Computed values

Crystal & Symmetry & Case & Theory & Result \\
\hline
Ta$_2$PtPd intermetallic & Cmmm & - & BEEF-vdW & min. optical phonon freq. at Γ (imag. as negative) 58.90 1/cm \\
cesium tantalum oxide (Cs$_3$TaO$_4$) & Pmmn & - & r²SCAN+rVV10 & stabilisation energy of the self-trapped hole relative to the delocalised hole 0.45 eV; energy of the self-trapped hole level above the valence band maximum 1.21 eV \\
Ta2Nb2SiC2 & R3m & -1.2% biaxial strain in the (0001) plane & r2SCAN meta-GGA & cell volume per atom 13.9 Å³/atom \\
weberite-type Ag$_2$MgCrF$_7$ & Imma & - & r²SCAN+U & shear modulus 29.5 GPa; Young modulus 79.0 GPa; Poisson's ratio ν 0.34; ρ$_{calc}$ 4.94 g/cm^3; bulk modulus of elasticity 80.8 GPa; universal anisotropy index (5G_V/G$_R$ + K$_V$/K$_R$ − 6) 0.15 \\
copper magnesium oxide (Cu$_2$MgO$_4$) & R3m & - & r2SCAN meta-GGA & D(E$_F$) 0.23 per eV per atom \\
indium aluminum telluride (InAlTe$_3$) & Cc & - & r²SCAN+rVV10 & Te 5p electron count per atom (filled states) 4.3; occupied Te 5p band center relative to the valence band maximum -2.46 eV \\
In$_5$Sn intermetallic & Cmmm & - & r2SCAN meta-GGA & net magnetization 0.00 Bohr magnetons per atom \\
cesium lutetium molybdenum oxide (CsLuMo$_2$O$_8$) & P$\bar{3}$m1 & - & HSE06 hybrid DFT & calculated minimum direct energy gap 5.58 eV; calculated fundamental gap including spin–orbit effects 5.55 eV; calculated minimum direct band gap with spin-orbit coupling 5.55 eV \\
Ba$_7$Sr$_4$Ca intermetallic & C2/m & - & r2SCAN meta-GGA & cell volume per atom 60.7 Å³/atom \\
V5Si & Cmmm & - & r2SCAN meta-GGA & C11 338 GPa; C12 143 GPa; C13 127 GPa; C22 298 GPa; C23 152 GPa; C33 329 GPa \\
Sc$_2$Ir intermetallic & Fd$\bar{3}$m & - & r2SCAN meta-GGA & Sc 3d electron count per atom (filled states) 1.8; Sc 3d-band center vs. E$_F$ (occupied states) -1.80 eV; Ir 5d electron count per atom (filled states) 8.2; Ir 5d-band center vs. E$_F$ (occupied states) -2.70 eV \\
Ba$_2$Co$_4$Ge$_3$As & Amm2 & - & r2SCAN meta-GGA & worst-axis ρ$_{0λ}$ 116 ×10⁻¹⁶ Ω m² \\
Lu$_3$PdNi$_2$ intermetallic & P4/mmm & under biaxial strain of -1% in the (100) plane & HSE06 hybrid DFT & calculated bandgap energy 0.00 eV \\
TeS7Br2 & Pnma & - & r²SCAN+rVV10 & mean Bader charge on tellurium atoms 1.12 e; mean Bader charge on sulfur atoms -0.04 e; mean Bader charge on bromine atoms -0.43 e \\
Ga-1212 (Sr$_2$YCu$_2$GaO$_7$) & - & - & HSE06 hybrid DFT & calculated minimum direct energy gap 3.49 eV \\
beta-quartz GeO$_2$ & - & - & r2SCAN meta-GGA & Ge 4s electron count per atom (filled states) 0.5; occupied Ge 4s band center relative to the valence band maximum -7.65 eV; Ge 4p electron count per atom (filled states) 1.0; occupied Ge 4p band center relative to the valence band maximum -3.87 eV; O 2p electron count per atom (filled states) 5.1; occupied O 2p band center relative to the valence band maximum -1.92 eV \\